{"compound": "In₃Cu₂RhMg₃", "space_group": "P6̄2m, No. 189", "method": "DFT-r2SCAN", "enthalpy of formation [eV/atom]": -0.2}